Simulation summary

| Crystal | Symmetry | Case | Theory | Remark | Result |
|---|---|---|---|---|---|
| RuFe₂Ba₃O₉ | P6₃mc, no. 186 | - | r²SCAN+U | - | formation energy from the elements -2.2 eV atom⁻¹ |
| NpCa₂K₂O₆ | C2/m, no. 12 | - | r²SCAN+U | - | VBM offset between the two spin channels 0.15 eV; absolute difference between majority- and minority-spin CBM energies 0.12 eV |
| AgMn₃Ca₂Ge₄ | C222, no. 21 | - | LDA | - | DOS within ~0.4 eV of E_F 0.666 states/eV per atom; DOS spin polarization near E_F -24.53 %; highest spin moment of any atom 3.890 μ_B |
| Ir₂Ag₃LiO₆ | C2/m, no. 12 | - | r²SCAN | - | Li rms displacement from equilibrium along a, ⟨u_a²⟩^(1/2), at 298 K 0.127 Å; root mean square displacement (RMSD) of Li along the crystallographic b axis at 298 K 0.126 Å; u_rms of Li along c at 298 K 0.175 Å; Ag rms displacement from equilibrium along a, ⟨u_a²⟩^(1/2), at 298 K 0.116 Å; root mean square displacement (RMSD) of Ag along the crystallographic b axis at 298 K 0.115 Å; u_rms of Ag along c at 298 K 0.088 Å |
| C₁₄H₁₃NO₂ | P1̄, no. 2 | - | r²SCAN+rVV10 | - | calculated smallest valence-to-conduction band separation at the same k-point 2.38 eV |
| (0 1 0) VSiO₃ surface | C2/c, no. 15 | outermost layer VO₂, subsurface VSi₂O₂, from the bulk band edges | HSE06 | - | CBM depth below vacuum 1.2 eV |
| AlCo₂Ge | P4/mmm, no. 123 | same cell size and shape as Co₂AlSi | PBEsol | - | net spin moment 0.3 μB/atom |
| PtSi₂O₄ | P2₁/c, no. 14 | ε_[100] = -1%, uniaxial | r²SCAN+rVV10 | - | m_e* 0.66 mₑ |
| Sc₂YSi₄ | Immm, no. 71 | - | r²SCAN | - | calculated VBM–CBM gap 0.0 eV |
| βII-lithium orthovanadate | - | - | HSE06 | - | optical permittivity ε_opt 2.98; refr. index 1.73; Δn 0.046; R (below E_g) 0.071; electronic polarisability 7.95 Å³ per formula unit |
| Mg₃₁CuO₃₂ | Pm3̄m, no. 221 | - | r²SCAN | - | energy above the hull (EAH) 9 meV per atom; atomisation energy per atom 5.20 eV atom⁻¹; mass density 3.71 g cm⁻³ |
| Ni₅HfB₂ | Immm, no. 71 | - | r²SCAN | - | Hf 5d contribution to N(E_F) in states per eV per Hf atom 0.37; Ni 3d contribution to N(E_F) in states per eV per Ni atom 0.41; B 2p contribution to N(E_F) in states per eV per B atom 0.18 |
| ordered Ba₀.₅Ca₀.₅Ga₂O₄ | Imm2, no. 44 | - | r²SCAN | - | stiffness matrix element C11 147 GPa; stiffness matrix element C12 52.1 GPa; stiffness matrix element C13 55.2 GPa; stiffness matrix element C22 182 GPa; stiffness matrix element C23 65.8 GPa; stiffness matrix element C33 156 GPa |
| (1 0 0) gadolinium manganite surface | Pnma, no. 62 | 11.1 Å thick film | r²SCAN | not the ground state | net spin moment 2.2 μB/atom |
| SrLa2S2F4 | I4/mmm | Zr on La's site | r²SCAN with HSE06 band edges | further charges may be stable | FWHM at room temperature of the luminescence from hole capture by a centre of charge 0 0.42 eV |
| Bi₃Pd₁₂Ni | P4/mmm, no. 123 | - | r²SCAN | - | net spin moment 0.0 μB/atom |
| Ru₆Nb₇B₈ | P6/m, no. 175 | - | r²SCAN | - | ruthenium electric field gradient (V_zz) 7.39 ×10²¹ V/m²; η_Q(Ru) 0.92; abs(C_Q) for Ru 82.2 MHz; Ru NQR frequency ν_NQR (highest line) 22.0 MHz |
| La2Ir3CuP4 | P-4m2 | - | r²SCAN | - | B_0 162 GPa |
| ordered PbZr₀.₅Ti₀.₅O₃ | I4mm, no. 107 | - | r²SCAN | - | maximum electronic contribution to the Pockels coefficient 1.54 pm/V |
| Ge₄Se₉ | Pca2₁, no. 29 | Hᵢ | r²SCAN+rVV10 with HSE06 band edges | - | E(+/-) - E_VBM 1.38 eV; E_CBM - E(+/-) 0.90 eV |
| TaNi₂PO₇ | Cm, no. 8 | - | MACE-MPA-0 (machine-learned potential) | not the ground state | shear modulus (VRH average) 49.83 GPa; isotropic Young's modulus in the Voigt–Reuss–Hill (VRH) scheme 130.9 GPa; Poisson's ratio (Voigt–Reuss–Hill average) 0.314; longitudinal wave velocity of the polycrystalline aggregate 5.805 km/s; S-wave velocity of the polycrystalline material 3.023 km/s; Θ_D (elastic) 437.2 K |
| La2Zn2Ga | C2/m | - | r²SCAN | - | volume per atom 24 Å³/atom |
| Al₃AgBa₂ | Cm, no. 8 | - | r²SCAN | - | Im ε_inter at ħω = 0.5 eV 43; Im ε_inter at ħω = 0.75 eV 33; Im ε_inter at ħω = 1 eV 22; Im ε_inter at ħω = 1.25 eV 18; Im ε_inter at ħω = 1.5 eV 16; Im ε_inter at ħω = 2 eV 15 |
| UTl₂Br₄F₂ | C2/m, no. 12 | - | r²SCAN+U | - | net spin moment 0.2 μB/atom |
| NbSeBr | R3m, no. 160 | - | r²SCAN | - | N_V (300 K) 6.4e+20 cm⁻³; ΔE to next VB (same spin) 0.07 eV; separation of the valence-band edges of the two spin channels 0.24 eV |
| TiK₂Si₆O₁₅ | Cc, no. 9 | - | r²SCAN | - | electron DOS effective mass 32 mₑ; conduction band effective density of states N_c at room temperature 4.5e+21 cm⁻³; gap to the next-higher conduction band 0.00 eV; hole effective mass 6.9 mₑ; density-of-states mass m_d* for holes 8.3 mₑ; N_V (300 K) 6e+20 cm⁻³ |
| Ac2Sn2O7 | Fd-3m | - | r²SCAN | - | energy above the hull (EAH) 0.0 meV per atom; atomisation energy per atom 5.80 eV atom⁻¹; mass density 8.18 g cm⁻³; ΔE_f with SOC -2.755 eV atom⁻¹ |
| MnCeBa₃S₆ | R3̄c, no. 167 | - | r²SCAN+rVV10 | - | energy above the hull (EAH) 0.0 meV per atom; atomisation energy per atom 5.16 eV atom⁻¹; mass density 4.64 g cm⁻³ |
| Ir₄RuMn | P2/m, no. 10 | - | TASK | - | DOS within ~0.2 eV of E_F 0.765 states/eV per atom; DOS spin polarization near E_F 21.39 %; highest spin moment of any atom 3.684 μ_B |
| Zr₂Ti₂N | P4/mmm, no. 123 | - | optB86b-vdW | - | calculated VBM–CBM gap 0.0 eV |
| RhNbP | Pnma, no. 62 | - | r²SCAN | - | volume per atom 14 Å³/atom |
| barium ditelluride | I4/mcm, no. 140 | - | r²SCAN and r²SCAN+rVV10 | - | low-frequency dielectric constant 11 |